RuNi$_{15}$Sr$_{16}$O$_{48}$ [P1, #1] | r2SCAN+U (remark: the magnetic order is undecided) | net magnetic moment 2.00 μB per formula unit
Cu$_{2}$NaCsSe$_{4}$ [P$\bar{4}$2$_{1}$m, #113] | r2SCAN+rVV10 | total spin moment 0.00 μB/formula unit
Co5Pt4 [Cmcm] | r2SCAN meta-GGA | total magnetic moment 11.45 μB/formula unit
CdCl2-type nickel diiodide | DFT-LDA (remark: not the ground state) | magnetic moment per formula unit 1.87 μB
neptunium hexaboride [P4/mmm, #123] | r2SCAN meta-GGA | total spin moment 0.00 μB per formula unit
MgFeCu2 [Cm] | r2SCAN meta-GGA (remark: the magnetic order is undecided) | total spin moment per formula unit 2.7 μB
Ni$_{3}$LiSi$_{2}$O$_{8}$ [R$\bar{3}$m, #166] | r2SCAN+U | magnetic moment per formula unit 5.00 μB
UCuLi$_{2}$Se$_{4}$ [P2/m, #10] | r2SCAN meta-GGA | net moment per formula unit 0.00 μB
In$_{4}$GeS$_{4}$ [Pa$\bar{3}$, #205] | HSE06 hybrid DFT | magnetic moment 0.00 μB/formula unit
half-Heusler CoNbSb | r2SCAN+rVV10 | total magnetic moment per formula unit 0.98 μB
MnFe5Co6 [Immm] | r2SCAN meta-GGA | net moment per formula unit 28.72 μB
dicobalt silicide [Pnma, #62] | B3LYP (remark: in its own antiferromagnetic order) | net moment 0.00 μB/formula unit